Within r2SCAN+rVV10, a random alloy of Cd0.743Mg0.257Se in F-43m is found to have a volume of 27.8 Å³/atom. Y6MoO12 in R-3 was studied in r2SCANh, where its calculated band gap equals 3.58 eV. orthorhombic Sc2Zn3 in Cmcm was studied in DFT-r2SCAN, where its states at the Fermi level per eV per atom of its element (Sc 3d) equals 1.01 and its states at the Fermi level per eV per atom of its element (Zn 3d) equals 0.013. tetragonal PtAu in P4/nmm was studied in RPA@r2SCAN, where its energy relative to the CuPt type structure equals 0.110 meV/atom. Within DFT-r2SCAN, orthorhombic Ru2NiSn3 in Cmmm (in the Fe2NiSn3 lattice) is found to have a net magnetic moment of 0.24 μB/atom. In0.25Ga0.75As/GaAs0.3125Sb0.6875 on InP(001) was studied in HSE06+SOC, where its electron barrier from the first layer into the second equals 0.515 eV, its hole barrier from the first layer into the second equals -0.471 eV, its calculated first layer's gap equals 0.609 eV and its calculated second layer's gap equals 0.652 eV. alpha-cristobalite SiO2 in P41212 was studied in r2SCAN0, where its net magnetic moment equals 0.00 μB/atom. Within DFT-r2SCAN, monoclinic Gd2Si2O7 in P21/c (at a temperature of 600 K) is found to have a lattice thermal conductivity (a) of 2.2 W/(m K), a lattice thermal conductivity (b) of 2.2 W/(m K) and a lattice thermal conductivity (c) of 2.4 W/(m K). Heusler LuNi2Sn was studied in DFT-r2SCAN, where its interband ε2 (3 eV) equals 8.9 and its interband ε2 (5 eV) equals 11. Within DFT-PBEsol, scheelite-type CaWO4 (+1% biaxial strain parallel to (100)) is found to have an energy relative to the unstrained cell of 0.668 meV/atom and a mean in-plane stress, positive in tension of 1.069 GPa. In on Cd's site in CdZnTe2 in P-4m2 was studied in DFT-HSE06, where its transition level above valence band (+1/0) equals 1.80 eV and its transition level below conduction band (+1/0) equals 0.01 eV. Within DFT-r2SCAN, trigonal KPaNb2O8 in P-3m1 is found to have a field gradient Vzz (Nb) of -1.27 ×10²¹ V/m², a field gradient's asymmetry (Nb) of 0.00, a quadrupole coupling size (Nb) of 9.85 MHz and a highest NQR line (Nb) of 1.64 MHz. Within DFT-r2SCAN, orthorhombic ScZr3Co4 in Pmmm (remark: metallic, and in good metals electrons carry most of the heat) is found to have a bulk over shear modulus of 1.80, a longitudinal sound speed of 5.60 km/s, a transverse sound speed of 3.16 km/s, a mean sound speed of 3.52 km/s, a Debye temperature of 413 K and a minimum lattice thermal conductivity of 1.0 W/(m K). Within DFT-r2SCAN, orthorhombic Mn5Ga3 in Cmmm is found to have a net magnetic moment of 0.00 μB/atom. monoclinic RbKPuBr6 in Cc was studied in r2SCAN+U, where its formation energy equals -1.82 eV/atom. Within DFT-r2SCAN, the (103) surface of Fe4Rh3Pd in P4/mmm is found to have a surface energy of 2.04 J/m2.